With DFT (PBEsol), we obtain for trigonal ordered Sn0.375Ge0.25Si0.375 [P3m1] (at 1 gigapascals) a density of electronic states g(E) within roughly 0.2 eV on either side of the Fermi level of 0.182 states/eV per atom.
Calculations on melt-quenched amorphous Ga–Ge–Se–S (23 at.% Ga, 10 at.% Ge, 54 at.% Se and 13 at.% S) with r²SCAN+rVV10 (remark: a learned potential made the glass) yield a volumetric mass density of 4.23 g cm⁻³.
Calculations on orthorhombic TiBrCl [Pmn2_1] with HSE06 hybrid DFT yield a calculated single-layer band gap of 2.66 eV.
With r2SCAN meta-GGA, we obtain for Ir-193 Mossbauer data on orthorhombic Cu2IrS4 [Imma] an isomer shift at Ir nuclei with respect to a metallic Ir absorber of -0.30 mm/s.
With SCAN, we obtain for orthorhombic HfMoSi [Pnma] (remark: doubtful: it includes the strain energy of another functional's geometry) a formation energy per atom of -0.70 eV/atom.
With DFT (PBEsol), we obtain for Y2SiS [I41/amd] a C33 of 200.5 GPa, a C44 of 33.92 GPa, a VRH Poisson's ratio of 0.238, a longitudinal wave velocity of the polycrystalline aggregate of 5.854 km/s, a polycrystalline shear wave velocity of 3.434 km/s and a θD^el of 403.1 K.
Calculations on rhombohedral Al7Te10 [R32] with r²SCAN+rVV10 and r²SCAN yield a strongest infrared line wavenumber of 258 cm^-1, an integrated molar absorption coefficient of the strongest IR band of 971 km/mol, a sum of IR intensities of 4735 km/mol and a wavenumber of the highest-lying longitudinal polar phonon of 378 cm^-1.
With DFT (PBEsol), we obtain for CsRbNa2Se2 [P4mm] a softest optical mode frequency at q = 0 (negative if unstable) of 54.16 cm^-1, an orientationally averaged electronic relative permittivity εr,∞ of 4.126, an orientationally averaged refractive index in the long-wavelength limit of 2.031 and a ne − no of -0.006.
Calculations on orthorhombic La2PdAu [Pmc2_1] with r2SCAN meta-GGA yield a number of electrons in occupied 5d states per La atom of 2.1, a barycentre of the filled part of the La 5d band referenced to the Fermi energy of -2.09 eV, a number of electrons in occupied 4f states per La atom of 0.2, a barycentre of the filled part of the La 4f band referenced to the Fermi energy of -2.26 eV, a number of electrons in occupied 4d states per Pd atom of 9.2 and a barycentre of the filled part of the Pd 4d band referenced to the Fermi energy of -3.18 eV.
Calculations on monoclinic KLuP2O7 [P2_1/c] (T = 300 K) with r2SCAN meta-GGA yield a single-grain lattice thermal conductivity κl (b axis, 100 nm grain) of 0.76 W/(m·K) and a grain-interior phonon thermal conductivity parallel to c at 100 nm grain size of 0.78 W/(m·K).
Calculations on tetragonal AgInGeTe4 [I-4] with r²SCAN+rVV10 yield a me* of 0.56 m_e.
With r2SCAN meta-GGA, we obtain for tetragonal Ba2Ga3Al4Sn [P-4m2] a L* (CIELAB colour) of 82, a CIE 1976 a* coordinate of -1, a b* coordinate in CIELAB colour space of -2 and a metric chroma C*ab of 2.
Calculations on orthorhombic Ta2MoMn [Pmma] with r2SCAN meta-GGA yield a shear modulus of elasticity of 106 GPa, a Young's modulus of elasticity of 277 GPa, a Poisson's ratio (μ) of 0.31, a crystal density of 13.8 g cm⁻³, a bulk modulus −V(∂P/∂V) of 244 GPa and an elastic anisotropy (universal index) of 0.31.
Calculations on the (211) surface of Pu2C3-type Y2C3 (terminated by Y over C and C and, on the other side, terminated by Y over Y and C) with r2SCAN meta-GGA yield a surface energy γ̄ (mean of top and bottom surfaces) of 1.21 J m-2 and a mean surface stress (fxx + fyy)/2 (tension positive) of 0.5 N/m.
With r²SCAN+rVV10, we obtain for orthorhombic KHg2GaBr4 [Fddd] a calculated E_gap of 3.31 eV.
Calculations on orthorhombic Ba5Se4S [Immm] with HSE06 hybrid DFT yield a clamped-ion dielectric permittivity ε(∞) of 4.60, a real part of the refractive index of 2.14, an optical anisotropy Δn of 0.001, a reflectivity below the band gap of 0.132 and a high-frequency polarizability α∞ of 46.1 Å³ per formula unit.
Calculations on Hf3TiP4 [P3m1] with r2SCAN meta-GGA yield a shear modulus of elasticity of 92.2 GPa, a Young's modulus of elasticity of 229 GPa, a Poisson's ratio (μ) of 0.24, a crystal density of 8.45 g cm⁻³, a bulk modulus −V(∂P/∂V) of 148 GPa and an elastic anisotropy (universal index) of 0.58.
Calculations on alpha-BaZr(PO4)2 [C2/m] with r2SCAN meta-GGA yield a magnetic moment per atom of 0.00 μB/atom.
Calculations on monoclinic AgMgSn2Se4 [P2/m] with r2SCAN meta-GGA yield a barycentre of the filled part of the Se 4p band referenced to the Fermi energy of -3.31 eV.
With r²SCAN with HSE06 band edges, we obtain for an oxygen vacancy defect in orthorhombic Ba3Ti2O7 [Fmm2] (4a position (0, 0, 0.51), optimal growth conditions for forming this defect) (remark: further charges may be stable) a defect formation energy at the valence band maximum (q = +2) of -6.66 eV.
With r2SCAN meta-GGA, we obtain for hexagonal Hf4GeC2Bi [P-6m2] a lattice parameter a of 3.364 Å, a lattice parameter c of 13.86 Å, a crystal density of 12.46 g cm⁻³, an average nearest-neighbor distance of 2.459 Å and a minimum interatomic distance of 2.279 Å.
Calculations on tetragonal Ti2Ni2GaSb [I-42d] with r2SCAN meta-GGA yield a square root of the c-axis mean-square displacement (MSD) of Ti at 298 K of 0.066 Å, an rms displacement of Ti perpendicular to c at 298 K of 0.067 Å, a square root of the c-axis mean-square displacement (MSD) of Ni at 298 K of 0.066 Å, an rms displacement of Ni perpendicular to c at 298 K of 0.065 Å, a square root of the c-axis mean-square displacement (MSD) of Ga at 298 K of 0.068 Å and an rms displacement of Ga perpendicular to c at 298 K of 0.071 Å.
With r²SCAN+rVV10 shifted to the HSE06 gap, we obtain for monoclinic LiTlHgS2 [C2/m] a calculated onset–gap separation (E_onset − E_gap) of 0.52 eV, an E_onset (direct absorption, α = 10/μm) of 2.64 eV, a 589 nm absorption coefficient due to k-conserving transitions of 0.00 per μm and an ideal solar cell efficiency η (thickness L = 0.5 μm, direct absorption) of 13.1 %.
With r²SCAN+U, we obtain for cubic Rb4AgNp3O12 [Im-3m] a number of electrons in occupied 5f states per Np atom of 3.6, a barycentre of the filled part of the Np 5f band referenced to the Fermi energy of -1.75 eV, a number of electrons in occupied 2p states per O atom of 4.6 and a barycentre of the filled part of the O 2p band referenced to the Fermi energy of -2.37 eV.
Calculations on YScIr2Ge4 [Immm] with r2SCAN meta-GGA yield an unscreened intraband plasma energy of 3.30 eV, a minimum unscreened ħω_p over polarizations of 2.45 eV, a position of the lowest plasmon resonance of 18.13 eV, an opaque-surface solar absorptance α_sol of 51 %, a T_vis of a 10 nm film of 27 % and a hyperbolic window width of 0.00 eV.
With r²SCAN+rVV10, we obtain for triclinic C12H8O4N2 [P-1] a formation energy per atom of -0.32 eV/atom.
With r2SCAN meta-GGA, we obtain for CaBeF4 [I41/a] a nearest-neighbour bond length d(Be–F) of 1.56 Å and a nearest-neighbour bond length d(Ca–F) of 2.34 Å.
With r2SCAN meta-GGA, we obtain for monoclinic HfAu6Zn5 [P2/m] an atomic volume of 16.4 Å3/atom.
Calculations on rhombohedral Zr2Pt2GeSn [R3m] with TASK yield a calculated Eg (direct) of 1.813 eV.
With DFT (PBEsol), we obtain for orthorhombic Li2MgCl4 [Cmmm] an εs of 8.7.
With HSE06 hybrid DFT, we obtain for rhombohedral CaRhF6 [R-3m] a max. atomic spin moment ms of 0.742 μB.
Calculations on orthorhombic SrCaMgAsP [Cmc2_1] with HSE06 hybrid DFT yield a calculated E_gap of 1.59 eV.